First-principles data

Compound	Symmetry	Functional	Fröhlich polaron coupling constant for holes	Average LO phonon energy [meV]
NaClO3	P2_13	DFT-r2SCAN	13.6	39